compound & space group & method & bulk modulus [GPa] \\
\hline
CaAl$_{2}$Ge$_{2}$O$_{8}$ & #147 & r²SCAN & 100 \\
BiTe & #166 & r²SCAN+rVV10 & 51 \\